Calculated properties

Q: What does r²SCAN+rVV10 give for intermetallic Ni2MnIn (No. 225)?
A: The total magnetic moment is 4.81 μB per formula unit.

Task: estimate the PBE0 result for RbFeMo2O8 (P-3m1) (remark: in its own antiferromagnetic order).
Answer: magnetic moment 0.00 μB per formula unit

Q: What does r²SCAN+U give for indium molybdenum oxide (In2MoO5) (No. 63)?
A: The magnetic moment is 0.00 μB/formula unit.

Q: What does DFT-PBE give for chalcopyrite AgFeSe2 (I-42d) (remark: in its own antiferromagnetic order)?
A: The net moment is 0.00 μB/formula unit.

Task: estimate the PBE+U result for barium chromium tungsten oxide (Ba4CrW2O12) (No. 166) (remark: another spin order may be lower).
Answer: M_tot per f.u. 1.99 μ_B

Task: estimate the DFT-PBEsol result for intermetallic NaGa2 (No. 74).
Answer: total spin moment 0.00 μB/formula unit

Q: What does r²SCAN+rVV10 give for intermetallic Ta2V3Ru (No. 194)?
A: The magnetic moment is 0.00 μB/formula unit.

Q: What does DFT-PBEsol give for cesium sodium actinium oxide (CsNaAc2O4) (No. 156)?
A: The magnetic moment is 0.00 μB per formula unit.

Task: estimate the r²SCAN+rVV10 result for Mn2Tl2SbSe6 (No. 12).
Answer: magnetic moment 7.01 μB per formula unit

Q: What does r²SCAN+U give for Ba2YCrO6 (Fm-3m)?
A: The magnetic moment is 1.0 μB per formula unit.

Q: What does DFT-r2SCAN give for hafnium titanium nitride (Hf3TiN2) (No. 6)?
A: The M_tot per f.u. is 0.00 μ_B.

Q: What does r²SCAN+rVV10 give for cubic aluminum antimonide?
A: The magnetic moment is 0.00 μB per formula unit.